1. Ba4Sr4SiGe3 [P-43m]: PET-MAD-S 1.6 (machine-learned potential) unit cell volume 477.5 Å³, number of atoms in the cell 12
2. Pd3Ag3Sn2 [P-6m2]: DFT-PBEsol unit cell volume 134.1 Å³, number of atoms in the cell 8, volume per atom 16.76 Å³
3. Pd2Te3 [#166]: PET-OMat-S (machine-learned potential) unit cell volume (hexagonal axes) 736.3 Å³, number of atoms in the cell 30
4. Hf5CuSb3 [#193]: r2SCAN+rVV10 unit cell volume (Z = 2) 356.9 Å³
5. HfMoMn [#74]: DFT (r2SCAN) unit cell volume 197.9 Å³, number of formula units Z 4
6. CaSiTe3 [#160]: rev-vdW-DF2 unit cell volume (hexagonal axes, Z = 3) 437.6 Å³, volume per atom 29.17 Å³
7. Ga2AlAsTe2S [#8]: DFT-PBEsol unit cell volume (Z = 2) 370.7 Å³
8. CrVO4-type aluminum phosphate: DFT (r2SCAN) unit cell volume (Z = 4) 230.7 Å³, volume per atom 9.612 Å³
9. LaAuSn [P63mc]: DFT (r2SCAN) unit cell volume (6 atoms) 158.3 Å³
10. PdPtCuSn [#119]: DFT (r2SCAN) unit cell volume 123.3 Å³, number of atoms in the cell 8
11. PtCoPd [#156]: EAM (force field) unit cell volume (Z = 1) 40.90 Å³
12. RhPS [#198]: DFT-PBEsol unit cell volume (12 atoms) 177.1 Å³
13. ilmenite TiSnO3: r2SCAN+rVV10 unit cell volume (hexagonal axes, Z = 6) 455.7 Å³
14. BiTaC2 [P3m1]: DFT (LDA) unit cell volume (12 atoms) 204.3 Å³, volume per atom 17.03 Å³
15. HfVW [#156]: MACE-MPA-0 (machine-learned potential) unit cell volume (3 atoms) 51.30 Å³
16. Ga2Al2SbPAs2 [#39]: DFT-PBEsol unit cell volume 753.2 Å³, number of formula units Z 4, volume per atom 23.54 Å³
17. cobalt dioxide [#115]: r2SCAN+U+rVV10 unit cell volume 35.16 Å³, number of atoms in the cell 3, volume per atom 11.72 Å³
18. HfSi5N8 [#82]: MACE-MPA-0 (machine-learned potential) unit cell volume 298.4 Å³, number of atoms in the cell 28
19. SnSi5Ge4 [#44]: DFT (r2SCAN) unit cell volume (20 atoms) 448.3 Å³, volume per atom 22.41 Å³
20. LiMgAg2 [#225]: DFT (r2SCAN) unit cell volume (16 atoms) 270.7 Å³
21. Cd3S2Te [#156]: Stillinger-Weber (force field) unit cell volume 165.5 Å³, number of atoms in the cell 6
22. O3-type sodium cobalt oxide: DFT (LDA) unit cell volume (hexagonal axes) 107.0 Å³, number of atoms in the cell 12
23. CdZn2O3 [I-4m2]: PET-OMat-S+D3(BJ) (machine-learned potential) unit cell volume 161.8 Å³, number of atoms in the cell 12
24. NaMgHBr2 [#47]: DFT-PBEsol unit cell volume 103.9 Å³, number of atoms in the cell 5
25. cubic SrTiO3 [Pm-3m]: SCAN+rVV10 unit cell volume (5 atoms) 59.39 Å³, volume per atom 11.88 Å³
26. SrPbRu2O6 [I-42m]: DFT-PBE unit cell volume (Z = 2) 250.1 Å³
27. AlTi4N5 [#166]: DFT (r2SCAN) unit cell volume (hexagonal axes) 555.6 Å³, number of formula units Z 6
28. rock-salt potassium bromide [#225]: DFT-PBEsol unit cell volume (8 atoms) 281.9 Å³, volume per atom 35.24 Å³
29. K2SiAsP [#46]: DFT (r2SCAN) unit cell volume (Z = 4) 568.3 Å³
30. Ti2GaN [#160]: DFT (r2SCAN) unit cell volume (hexagonal axes, 12 atoms) 154.9 Å³
31. Co2Pd5Pt [#139]: EAM (force field) unit cell volume 221.6 Å³, number of formula units Z 2
32. Sr2CuAsF2 [#194]: DFT (r2SCAN) unit cell volume 233.2 Å³, number of formula units Z 2